PET-OMat-S (machine-learned potential) run on tetragonal IrMoTaMn [P4/nmm] finished: cell volume (8 atoms) = 123.1 Å³, volume per atom = 15.39 Å³
DFT-r2SCAN run on tetragonal AlKSiS₄ [I4̄] finished: conventional cell volume = 368.1 Å³, number of formula units Z = 2
RPBE run on monoclinic Ta₂Ba₃Se₉ [P2₁/c] (remark: it relaxed far from the starting structure) finished: volume of the unit cell = 1872 Å³, number of atoms in the cell = 56
r²SCAN+SOC run on orthorhombic AlAgRu₃Ta₃ [Pmm2] finished: cell volume (8 atoms) = 125.6 Å³, volume per atom = 15.69 Å³